First-principles data

Task: estimate the r²SCAN result for NiGaCr4S8 in F-43m, cubic.
Answer: ΔE_f -1.0 eV atom⁻¹

Q: What does r²SCAN give for Zr4NiC3 in P63/mmc, hexagonal?
A: The free-carrier plasma frequency is 2.50 eV, the √⟨v_F²⟩ is 3.96 ×10⁵ m/s, the interconnect figure of merit ρλ is 32.9 ×10⁻¹⁶ Ω m², the minimum plasma energy ħω_p is 1.94 eV, the maximum Drude plasma frequency is 2.73 eV and the figure of merit ρλ along the optimal transport axis is 26.7 ×10⁻¹⁶ Ω m².